Crystal & Symmetry & Theory & Result \\
\hline
O6 Pd2 Ti1 & P$\bar{3}$1m & PBEsol & unit cell volume 92.13 Å³; number of atoms in the cell 9 \\
Co4 Ge12 In1 Tm7 & P4/m & PBE & unit cell volume 442.6 Å³; number of formula units Z 1 \\
Be1 Bi1 Cl5 & P2$_{1}$/c & r2SCAN+rVV10 & conventional cell volume 703.4 Å³; number of formula units Z 4 \\
Ge1 Si1 Ti1 & Cmcm & r2SCAN & conventional cell volume (Z = 4) 181.7 Å³ \\
Ca2 Li1 N1 Te1 & P4/mmm & optB88-vdW & unit cell volume 102.0 Å³; number of formula units Z 1 \\
Au12 Cu3 In1 & P4/mmm & r2SCAN & unit cell volume 267.2 Å³; number of formula units Z 1; volume per atom 16.70 Å³ \\
Ag3GaAl2 & Pmmn & r2SCAN & volume of the unit cell 198.1 Å³; number of formula units Z 2 \\
Ta$_{2}$GaC MAX phase & P6$_{3}$/mmc & r2SCAN & unit-cell volume 113.6 Å³; number of atoms in the cell 8; volume per atom 14.20 Å³ \\
MnFePdNi9 & P4mm & PBE & volume of the conventional unit cell (12 atoms) 138.7 Å³ \\
NaPuO(PO4) & C2/c & r2SCAN+U & unit cell volume 464.0 Å³; number of formula units Z 4 \\
Sc5PBi4 & Immm & PET-OMat-S (machine-learned potential) & volume of the unit cell (Z = 2) 512.5 Å³ \\
B1 Ce1 Cr1 O5 & C2/c & r2SCAN+U & volume of the conventional unit cell (32 atoms) 330.2 Å³ \\
As4 La3 Ni4 & Immm & r2SCAN+rVV10 & volume of the conventional unit cell (Z = 2) 412.5 Å³ \\
Au1 In1 Ti1 & F$\bar{4}$3m & MS0 & cell volume V (Z = 4) 245.1 Å³; volume per atom 20.42 Å³ \\
CdTi2O5 & Cmcm & HSE06 & volume of the unit cell 467.2 Å³; number of atoms in the cell 32 \\
Se & C2/c & PET-OMat-S+D3(BJ) (machine-learned potential) & unit-cell volume (64 atoms) 1802 Å³ \\
Co2 Ga1 Hf1 & P4/mmm & r2SCAN+rVV10 & cell volume V 53.03 Å³; number of atoms in the cell 4 \\
Ca2Ta5C6 & R-3m & r2SCAN & unit-cell volume (hexagonal axes, Z = 3) 517.1 Å³; volume per atom 13.26 Å³ \\
Ga1 In2 N4 Sc1 & I$\bar{4}$m2 & MACE-MPA-0 (machine-learned potential) & cell volume V 190.7 Å³; number of formula units Z 2 \\
Si4C3Ge & P-43m & LDA & volume of the unit cell (Z = 1) 98.10 Å³ \\
K1 O3 Ta1 & R$\bar{3}$ & r2SCAN+SOC & unit-cell volume (hexagonal axes) 456.0 Å³; number of formula units Z 6 \\
CaRh2S6 & P-31m & r2SCAN+SOC & unit cell volume 173.3 Å³; number of atoms in the cell 9 \\
Hf1 K1 La1 O6 Ti1 & F$\bar{4}$3m & PBEsol & unit cell volume (Z = 4) 505.7 Å³ \\
Ga1 Ir2 Sn1 & P$\bar{6}$m2 & SCAN+rVV10 & volume of the conventional unit cell 69.48 Å³; number of formula units Z 1 \\